Computed values

At the r²SCAN level, YSc4Al2 [R-3m] shows a shear modulus of 40.1 GPa, a Young's modulus of 99.9 GPa, a Poisson ratio of 0.25, a density of 3.36 g/cm³, a hydrostatic bulk modulus of 65.5 GPa and a universal anisotropy index of 1.7.

At the r²SCAN level, HMg2Sb [P21/m, #11] shows a hole mass (along b) of 0.15 m_e, a hole mass (at 5° from c) of 0.70 m_e and a hole mass (at 5° from the normal to the bc plane) of 11 m_e.